DFT results

Crystal & Symmetry & Functional & Result \\
\hline
MoVC₂ & R3̄m & PET-OMat-S (machine-learned potential) & unit cell volume (hexagonal axes) 116.5 Å³; number of formula units Z 3 \\
BiPb2TaO6 & Amm2 & DFT-PBE & unit cell volume 361.1 Å³; number of atoms in the cell 20 \\
Co₃Mn & R3̄m & DFT (r2SCAN) & unit cell volume (hexagonal axes, 12 atoms) 138.5 Å³ \\
Ag3Ge & Pm-3m & PET-OMat-S (machine-learned potential) & unit cell volume (Z = 1) 71.71 Å³ \\
Ag₂BaSe₂ & C2/c & r2SCAN+rVV10 & unit cell volume 560.6 Å³; number of formula units Z 4 \\
SrRbCl₂Br & P4/mbm & hybrid DFT (HSE06) & unit cell volume (Z = 2) 360.6 Å³ \\
YNi2Sb & P63/mmc & DFT-PBEsol & unit cell volume (Z = 2) 135.9 Å³ \\
C14H15IO4S & P-1 & r2SCAN+rVV10 & unit cell volume (Z = 2) 711.9 Å³ \\